Calculated properties

compound  symmetry  functional  result
NaCdBi  F-43m  vdW-DF-cx  volume of the conventional unit cell (Z = 4) 356.6 Å³; volume per atom 29.72 Å³
Ga2InN3  I-4m2  PET-OMAD-S (machine-learned potential)  unit-cell volume 152.0 Å³; number of formula units Z 2
Ta3Sn  P4/nmm  r2SCAN meta-GGA  unit cell volume (8 atoms) 152.2 Å³
Ba2SrZn3O6  C2  AM05  unit cell volume (24 atoms) 387.1 Å³
CuInSSe  I212121  vdW-DF3-opt2  unit cell volume (16 atoms) 366.2 Å³
Zr8Pb3C7  R-3m  r2SCAN meta-GGA  volume of the conventional unit cell (hexagonal axes, Z = 3) 891.5 Å³
CoNi3  Pmmn  EAM (force field)  volume of the conventional unit cell (Z = 2) 88.10 Å³
Al3NAs2  P3m1  PET-OMat-S (machine-learned potential)  conventional cell volume 225.6 Å³; number of atoms in the cell 12
Mo3NbSe8  P-6m2  rev-vdW-DF2  unit cell volume (12 atoms) 249.1 Å³
BaZnGe  P-6m2  r2SCAN meta-GGA  volume of the conventional unit cell (Z = 1) 82.44 Å³
Ni2In-type Mn2Sn  -  GGA-PBEsol  unit cell volume (6 atoms) 91.07 Å³
CaLiZrIn  F-43m  HSE06 hybrid DFT  unit-cell volume (Z = 4) 382.9 Å³